Simulation summary

* lithium metastannate (space group Cmmm, no. 65): PBEsol lowest optical phonon at the zone centre (negative if imaginary) 225.9 cm⁻¹, mean electronic relative permittivity 3.720, long-wavelength refractive index (mean over directions) 1.929